Calculated properties

Within r2SCAN+rVV10, the 237Np Mössbauer spectrum of KAuNpS3 (Cmcm) is found to have a Np Mössbauer shift δ (w.r.t. NpAl<sub>2</sub>) of 2 mm/s.

The Mössbauer hyperfine parameters of 237Np in TlNpBr<sub>5</sub> (C2/c) was studied in r²SCAN, where its Np Mössbauer shift δ (w.r.t. NpAl<sub>2</sub>) equals 0.00 mm/s.

Within r²SCAN, the Mössbauer hyperfine parameters of 237Np in Cs<sub>2</sub>Np<sub>2</sub>O<sub>7</sub> (C2/m) is found to have a Np Mössbauer shift δ (w.r.t. NpAl<sub>2</sub>) of -52 mm/s.